Cs2Co(SO4)2·6H2O in P21/c; r²SCAN+U; VBM offset between the two spin channels 0.35 eV; absolute difference between majority- and minority-spin CBM energies 1.04 eV
Fe₇Ti₅O₁₈ in #1; r²SCAN+U; VBM offset between the two spin channels 1.09 eV; absolute difference between majority- and minority-spin CBM energies 0.54 eV
Ba5Cr3O13 in P21; r²SCAN+U; VBM offset between the two spin channels 0.75 eV; absolute difference between majority- and minority-spin CBM energies 0.09 eV
SrFePuO₆ in #163; r²SCAN+U; VBM offset between the two spin channels 0.33 eV; absolute difference between majority- and minority-spin CBM energies 0.20 eV
K3CeP2S8 in P21/c; r²SCAN+rVV10; VBM offset between the two spin channels 1.17 eV; absolute difference between majority- and minority-spin CBM energies 0.58 eV
Ce2ZrSe5 in Pnma; r2SCAN; VBM offset between the two spin channels 0.36 eV; absolute difference between majority- and minority-spin CBM energies 0.27 eV
Li₃NiCo₂O₆ in #12; r²SCAN+U; VBM offset between the two spin channels 0.28 eV; absolute difference between majority- and minority-spin CBM energies 1.82 eV
RbCuNpS₃ in #63; r2SCAN; VBM offset between the two spin channels 0.24 eV; absolute difference between majority- and minority-spin CBM energies 0.67 eV
Sr4CuMn2O9 in P1; r²SCAN+U; VBM offset between the two spin channels 0.37 eV; absolute difference between majority- and minority-spin CBM energies 0.62 eV
KAgPuBr6 in P-31c; r²SCAN+U; VBM offset between the two spin channels 0.09 eV; absolute difference between majority- and minority-spin CBM energies 1.26 eV
KDyVCl₆ in #163; r²SCAN+U+rVV10; VBM offset between the two spin channels 2.42 eV; absolute difference between majority- and minority-spin CBM energies 0.04 eV
CeYSe₃ in #63; r²SCAN+rVV10; VBM offset between the two spin channels 0.51 eV; absolute difference between majority- and minority-spin CBM energies 0.11 eV
AgMn(PO4)2 in P-1; r²SCAN+U; VBM offset between the two spin channels 0.16 eV; absolute difference between majority- and minority-spin CBM energies 2.82 eV
BaSn2VF8 in P-1; r²SCAN+U; VBM offset between the two spin channels 1.60 eV; absolute difference between majority- and minority-spin CBM energies 0.03 eV
Rb₂CeP₂S₇ in #5; r²SCAN+rVV10; VBM offset between the two spin channels 1.07 eV; absolute difference between majority- and minority-spin CBM energies 0.49 eV
MgNiFe₄O₈ in #12; r²SCAN+U; VBM offset between the two spin channels 0.70 eV; absolute difference between majority- and minority-spin CBM energies 0.64 eV